[PBEsol] In6AsSb5 in P3m1: elastic constant C44 = 18.35 GPa, Poisson's ratio (Hill average) = 0.298, Vickers hardness (empirical estimate) = 3.104 GPa, longitudinal speed of sound in a polycrystal = 3.553 km/s, transverse speed of sound in a polycrystal = 1.906 km/s, elastic Debye temperature = 196.4 K
[SevenNet-0 (machine-learned potential)] NaMgAsO4 in I-4: elastic constant C44 = 21.42 GPa, Poisson's ratio (Hill average) = 0.313, longitudinal speed of sound in a polycrystal = 4.855 km/s, transverse speed of sound in a polycrystal = 2.533 km/s, elastic Debye temperature = 335.7 K
[HSE03] Rh2NiInB in P4/mmm: elastic constant C44 = 70.22 GPa, Poisson's ratio (Hill average) = 0.302, longitudinal speed of sound in a polycrystal = 5.771 km/s, transverse speed of sound in a polycrystal = 3.074 km/s, elastic Debye temperature = 434.5 K
[MACE-MPA-0 (machine-learned potential)] BeMg3Te4 in I-42m: elastic constant C44 = 22.78 GPa, Poisson's ratio (Hill average) = 0.346, longitudinal speed of sound in a polycrystal = 4.138 km/s, transverse speed of sound in a polycrystal = 2.006 km/s, elastic Debye temperature = 213.4 K
[PBEsol] LaAgZn2 in Fm-3m: elastic constant C44 = 17.30 GPa, Poisson's ratio (Hill average) = 0.386, longitudinal speed of sound in a polycrystal = 3.536 km/s, transverse speed of sound in a polycrystal = 1.521 km/s, elastic Debye temperature = 188.9 K
[PET-OMAD-S (machine-learned potential)] MgAgCl3 in R-3: elastic constant C44 = 3.88 GPa, Poisson's ratio (Hill average) = 0.415, longitudinal speed of sound in a polycrystal = 3.859 km/s, transverse speed of sound in a polycrystal = 1.472 km/s, elastic Debye temperature = 178.6 K
[PET-OMat-S (machine-learned potential)] Sc3NiZn2 in P4/mmm: elastic constant C44 = 49.19 GPa, Poisson's ratio (Hill average) = 0.291, longitudinal speed of sound in a polycrystal = 5.119 km/s, transverse speed of sound in a polycrystal = 2.778 km/s, elastic Debye temperature = 353.5 K
[PET-OMat-S (machine-learned potential)] Y2LuAlO6 in R-3: elastic constant C44 = 54.60 GPa, Poisson's ratio (Hill average) = 0.271, longitudinal speed of sound in a polycrystal = 6.009 km/s, transverse speed of sound in a polycrystal = 3.368 km/s, elastic Debye temperature = 483.4 K